Within r2SCAN, Be3Se2Te4Zn3 [No. 1] is found to have a hole mass (harmonic mean over directions) of 0.322 m_e, a highest zone-centre vibration of the computed cell of 472.1 cm⁻¹ and an energy of mixing from BeZnTe2 and BeZnSe2 in the R3m structure of 18.22 meV/atom. Ca8PtZn2 [No. 8] was studied in r2SCAN, where its resistivity times mean free path along worst axis equals 35.0 ×10⁻¹⁶ Ω m². LiScPtSn [F-43m] was studied in MACE-MPA-0 (machine-learned potential), where its lowest optical phonon at the zone centre (negative if imaginary) equals 132.1 cm⁻¹. P-type conduction in Ba3S2Se [No. 164] was studied in r2SCAN + SOC, where its Seebeck coefficient at 300 K (doping 1e+18 per cm³) equals 552 μV/K, its Seebeck coefficient at 300 K (doping 1e+19 per cm³) equals 359 μV/K, its Seebeck coefficient at 300 K (doping 1e+20 per cm³) equals 192 μV/K and its Seebeck coefficient at 300 K (doping 1e+21 per cm³) equals 97 μV/K. Ba2CoLa2O12Te2 [No. 148] was studied in r2SCAN+U, where its shear modulus equals 53.1 GPa, its Young's modulus equals 137 GPa, its Poisson ratio equals 0.29, its density equals 6.71 g/cm³, its hydrostatic bulk modulus equals 106 GPa and its universal anisotropy index equals 0.35. Na3Np2ScSe6 [No. 12] was studied in r2SCAN+rVV10, where its other spins edge below the valence band top equals 1.65 eV and its other spins edge above the conduction band bottom equals 0.33 eV. Within r2SCAN + SOC, PdPt2V [No. 139] is found to have an orbital moments (spins along [110], V) of 0.023 μB and an orbital moments (spins along [1 −1 0], V) of 0.052 μB. Interstitial O in Ba3Y2O6 [I4/mmm] (in the growth that favours it most) was studied in r2SCAN with HSE06 band edges (remark: further charges may be stable), where its formation energy with Fermi level in mid gap equals -1.07 eV. Within r2SCAN, B5H3O11Sr2 [No. 5] is found to have a nearest neighbours (H–O) of 0.97 Å, a nearest neighbours (B–O) of 1.37 Å and a nearest neighbours (Sr–O) of 2.57 Å. FeKNa2O3 [No. 62] was studied in r2SCAN+U, where its energy above hull equals 0.0 meV/atom and its density equals 3.05 g/cm³. Within r2SCAN+rVV10, CTe3Y4 [No. 65] is found to have an absorption of a small sphere in water (400 to 700 nm) of 12 μm²/μm³ and an absorption of a small sphere in water (700 to 1350 nm) of 8.3 μm²/μm³. Within PBEsol, InN3ScY [No. 156] (-2.25% biaxial strain in the (10-10) plane) is found to have a volume of 12.3 Å³ per atom. In-site Tl in InMg6Sn [No. 123] (1 in 8) was studied in HSE06 (remark: doubtful), where its density of states within about 0.4 eV of the Fermi level equals 0.387 states/eV per atom. GaLi2ScTe4 [No. 82] was studied in r2SCAN, where its lowest optical phonon at the zone centre (negative if imaginary) equals 46.26 cm⁻¹, its mean electronic relative permittivity equals 6.029 and its long-wavelength refractive index (mean over directions) equals 2.455. Within r2SCAN, Ca3HfNb3N8 [R-3m] is found to have a reflectance (450 nm) of 38 %, a reflectance (550 nm) of 33 %, a reflectance (633 nm) of 26 % and a reflectance (650 nm) of 25 %. FrGaGe [No. 187] was studied in r2SCAN, where its computed band gap equals 0.00 eV.